Compound & Space group & Method & Result \\
\hline
AgYTe2 & R3m, no. 160 & MS0 & directional harmonic mean hole mass ⟨1/mh*⟩⁻¹ 0.304 m0 \\
UV2O6 & P-31m, no. 162 & DFT (r2SCAN) & largest site-resolved magnetic moment 1.13 μB; magnetization 0.45 T; energy advantage of parallel spin alignment over the best alternative arrangement 6 meV per magnetic atom \\